Computed values

[DFT-r2SCAN] ZnAu₇Ca₂ (space group P4̄m2): E_hull = 72 meV atom⁻¹, cohesive energy = 3.45 eV per atom, electronic DOS g(EF) = 0.39 per eV per atom, band-structure Sommerfeld coefficient γ_band = 9.2 mJ/(mol K²), ρ = 12.16 g/cm^3, SOC-corrected formation energy = -0.491 eV per atom
[DFT-r2SCAN] CuPtPdLa₂ (space group P2₁/m): E_hull = 92 meV atom⁻¹, cohesive energy = 5.08 eV per atom, electronic DOS g(EF) = 0.57 per eV per atom, band-structure Sommerfeld coefficient γ_band = 6.65 mJ/(mol K²), ρ = 9.32 g/cm^3, SOC-corrected formation energy = -0.757 eV per atom
[DFT-r2SCAN] Y10Ge3Sb3 (space group P-62m): E_hull = 28 meV atom⁻¹, cohesive energy = 4.77 eV per atom, electronic DOS g(EF) = 0.62 per eV per atom, band-structure Sommerfeld coefficient γ_band = 23.5 mJ/(mol K²), ρ = 5.78 g/cm^3, SOC-corrected formation energy = -0.995 eV per atom
[DFT-r2SCAN] TaHfC (space group Pnma): E_hull = 74 meV atom⁻¹, cohesive energy = 7.99 eV per atom, electronic DOS g(EF) = 0.46 per eV per atom, band-structure Sommerfeld coefficient γ_band = 3.24 mJ/(mol K²), ρ = 13.77 g/cm^3, SOC-corrected formation energy = -0.685 eV per atom
[DFT-r2SCAN] Ir₆Hf₃Si₅ (space group Pmmn): E_hull = 26 meV atom⁻¹, cohesive energy = 7.07 eV per atom, electronic DOS g(EF) = 0.25 per eV per atom, band-structure Sommerfeld coefficient γ_band = 8.1 mJ/(mol K²), ρ = 14.34 g/cm^3, SOC-corrected formation energy = -0.975 eV per atom
[DFT-r2SCAN] PuMn₂Na₃S₆ (space group C2/m): E_hull = 28 meV atom⁻¹, cohesive energy = 3.94 eV per atom, electronic DOS g(EF) = 0.24 per eV per atom, band-structure Sommerfeld coefficient γ_band = 6.7 mJ/(mol K²), ρ = 4.19 g/cm^3, SOC-corrected formation energy = -1.390 eV per atom
[DFT-r2SCAN] Co₂ScP₂ (space group I4/mmm): E_hull = 9 meV atom⁻¹, cohesive energy = 5.03 eV per atom, electronic DOS g(EF) = 0.33 per eV per atom, band-structure Sommerfeld coefficient γ_band = 3.85 mJ/(mol K²), ρ = 5.89 g/cm^3
[r²SCAN+U] RhNi₃O₆ (space group R3̄): E_hull = 137 meV atom⁻¹, electronic DOS g(EF) = 0.39 per eV per atom, band-structure Sommerfeld coefficient γ_band = 9.3 mJ/(mol K²), ρ = 6.10 g/cm^3
[DFT-r2SCAN] In₂Ag₄Ca₃ (space group C2/m): E_hull = 38 meV atom⁻¹, cohesive energy = 2.86 eV per atom, electronic DOS g(EF) = 0.49 per eV per atom, band-structure Sommerfeld coefficient γ_band = 10.35 mJ/(mol K²), ρ = 5.88 g/cm^3
[DFT-r2SCAN] AgPd₆Rh (space group P4/mmm): E_hull = 38 meV atom⁻¹, cohesive energy = 4.09 eV per atom, electronic DOS g(EF) = 0.94 per eV per atom, band-structure Sommerfeld coefficient γ_band = 17.76 mJ/(mol K²), ρ = 11.65 g/cm^3
[DFT-r2SCAN] Pt₃IrLa₆ (space group P2₁/c): E_hull = 31 meV atom⁻¹, cohesive energy = 5.74 eV per atom, electronic DOS g(EF) = 0.82 per eV per atom, band-structure Sommerfeld coefficient γ_band = 19.3 mJ/(mol K²), ρ = 8.89 g/cm^3, SOC-corrected formation energy = -0.931 eV per atom
[r²SCAN+rVV10] SnY₃Te₂ (space group C2/c): E_hull = 0.0 meV atom⁻¹, cohesive energy = 5.01 eV per atom, electronic DOS g(EF) = 0.31 per eV per atom, band-structure Sommerfeld coefficient γ_band = 4.44 mJ/(mol K²), ρ = 6.02 g/cm^3, SOC-corrected formation energy = -1.422 eV per atom
[DFT-r2SCAN] AuNb₆Ta (space group Amm2): E_hull = 8 meV atom⁻¹, cohesive energy = 6.33 eV per atom, electronic DOS g(EF) = 0.79 per eV per atom, band-structure Sommerfeld coefficient γ_band = 14.88 mJ/(mol K²), ρ = 10.85 g/cm^3, SOC-corrected formation energy = -0.093 eV per atom
[DFT-r2SCAN] RuTbGe (space group Pnma): E_hull = 51 meV atom⁻¹, electronic DOS g(EF) = 0.73 per eV per atom, band-structure Sommerfeld coefficient γ_band = 5.16 mJ/(mol K²), ρ = 9.86 g/cm^3
[DFT-r2SCAN] IrPdZn6 (space group Pmm2): E_hull = 14 meV atom⁻¹, cohesive energy = 2.82 eV per atom, electronic DOS g(EF) = 0.29 per eV per atom, band-structure Sommerfeld coefficient γ_band = 5.52 mJ/(mol K²), ρ = 10.42 g/cm^3, SOC-corrected formation energy = -0.306 eV per atom
[DFT-r2SCAN] NiSc₂Si₂ (space group C2/m): E_hull = 3 meV atom⁻¹, cohesive energy = 5.30 eV per atom, electronic DOS g(EF) = 0.42 per eV per atom, band-structure Sommerfeld coefficient γ_band = 4.95 mJ/(mol K²), ρ = 4.22 g/cm^3
[r²SCAN+rVV10] Co₂Te (space group Cmcm): E_hull = 133 meV atom⁻¹, cohesive energy = 4.13 eV per atom, electronic DOS g(EF) = 0.63 per eV per atom, band-structure Sommerfeld coefficient γ_band = 4.47 mJ/(mol K²), ρ = 7.58 g/cm^3, SOC-corrected formation energy = 0.040 eV per atom
[DFT-r2SCAN] RbMnRuAs2 (space group I-4m2): E_hull = 43 meV atom⁻¹, cohesive energy = 3.71 eV per atom, electronic DOS g(EF) = 0.52 per eV per atom, band-structure Sommerfeld coefficient γ_band = 6.20 mJ/(mol K²), ρ = 5.74 g/cm^3
[r²SCAN+rVV10] Sn₄PdP₂ (space group P2/m): E_hull = 31 meV atom⁻¹, cohesive energy = 3.81 eV per atom, electronic DOS g(EF) = 0.25 per eV per atom, band-structure Sommerfeld coefficient γ_band = 4.13 mJ/(mol K²), ρ = 6.12 g/cm^3, SOC-corrected formation energy = -0.176 eV per atom
[DFT-r2SCAN] Al₃Au₂Mg (space group Pmc2₁): E_hull = 96 meV atom⁻¹, cohesive energy = 3.63 eV per atom, electronic DOS g(EF) = 0.25 per eV per atom, band-structure Sommerfeld coefficient γ_band = 3.54 mJ/(mol K²), ρ = 7.96 g/cm^3, SOC-corrected formation energy = -0.437 eV per atom
[DFT-r2SCAN] Hf6RuBi2 (space group P-62m): E_hull = 22 meV atom⁻¹, cohesive energy = 5.76 eV per atom, electronic DOS g(EF) = 0.60 per eV per atom, band-structure Sommerfeld coefficient γ_band = 12.78 mJ/(mol K²), ρ = 13.44 g/cm^3, SOC-corrected formation energy = -0.295 eV per atom
[DFT-r2SCAN] In₅Ir₂Hf₄ (space group P2/m): E_hull = 29 meV atom⁻¹, cohesive energy = 5.24 eV per atom, electronic DOS g(EF) = 0.35 per eV per atom, band-structure Sommerfeld coefficient γ_band = 9.1 mJ/(mol K²), ρ = 12.07 g/cm^3, SOC-corrected formation energy = -0.548 eV per atom
[DFT-r2SCAN] Zn₄Ag₂Ca₃ (space group C2/m): E_hull = 46 meV atom⁻¹, cohesive energy = 2.25 eV per atom, electronic DOS g(EF) = 0.52 per eV per atom, band-structure Sommerfeld coefficient γ_band = 10.98 mJ/(mol K²), ρ = 4.96 g/cm^3
[r²SCAN+rVV10] BiPtBa (space group Imma): E_hull = 34 meV atom⁻¹, cohesive energy = 4.47 eV per atom, electronic DOS g(EF) = 0.41 per eV per atom, band-structure Sommerfeld coefficient γ_band = 2.88 mJ/(mol K²), ρ = 9.62 g/cm^3, SOC-corrected formation energy = -0.798 eV per atom
[r²SCAN+U+rVV10] Mn₃NaCl₈ (space group C2/m): E_hull = 20 meV atom⁻¹, electronic DOS g(EF) = 0.27 per eV per atom, band-structure Sommerfeld coefficient γ_band = 7.7 mJ/(mol K²), ρ = 2.83 g/cm^3
[DFT-r2SCAN] CrS₂ (space group Fd3̄m): E_hull = 155 meV atom⁻¹, cohesive energy = 3.85 eV per atom, electronic DOS g(EF) = 0.81 per eV per atom, band-structure Sommerfeld coefficient γ_band = 5.73 mJ/(mol K²), ρ = 3.53 g/cm^3
[DFT-r2SCAN] MgNi2-type Fe₂Sc: E_hull = 8 meV atom⁻¹, cohesive energy = 4.61 eV per atom, electronic DOS g(EF) = 0.60 per eV per atom, band-structure Sommerfeld coefficient γ_band = 4.26 mJ/(mol K²), ρ = 5.96 g/cm^3
[DFT-r2SCAN] PtIr₆Co (space group C2/m): E_hull = 69 meV atom⁻¹, cohesive energy = 6.61 eV per atom, electronic DOS g(EF) = 0.94 per eV per atom, band-structure Sommerfeld coefficient γ_band = 17.68 mJ/(mol K²), ρ = 20.88 g/cm^3, SOC-corrected formation energy = 0.031 eV per atom
[DFT-r2SCAN] ZnIrLaCa (space group Amm2): E_hull = 0.0 meV atom⁻¹, cohesive energy = 4.19 eV per atom, electronic DOS g(EF) = 0.60 per eV per atom, band-structure Sommerfeld coefficient γ_band = 5.68 mJ/(mol K²), ρ = 7.37 g/cm^3, SOC-corrected formation energy = -0.519 eV per atom
[DFT-r2SCAN] Sn₂AuLa₅ (space group Pbam): E_hull = 12 meV atom⁻¹, cohesive energy = 4.49 eV per atom, electronic DOS g(EF) = 0.61 per eV per atom, band-structure Sommerfeld coefficient γ_band = 11.60 mJ/(mol K²), ρ = 7.06 g/cm^3, SOC-corrected formation energy = -0.801 eV per atom
[DFT-r2SCAN] Sn₂GaY₂ (space group C2/m): E_hull = 83 meV atom⁻¹, cohesive energy = 4.20 eV per atom, electronic DOS g(EF) = 0.31 per eV per atom, band-structure Sommerfeld coefficient γ_band = 3.60 mJ/(mol K²), ρ = 6.31 g/cm^3, SOC-corrected formation energy = -0.684 eV per atom
[DFT-r2SCAN] Al₁₁CoLa (space group C2/m): E_hull = 48 meV atom⁻¹, cohesive energy = 3.93 eV per atom, electronic DOS g(EF) = 0.41 per eV per atom, band-structure Sommerfeld coefficient γ_band = 12.5 mJ/(mol K²), ρ = 3.76 g/cm^3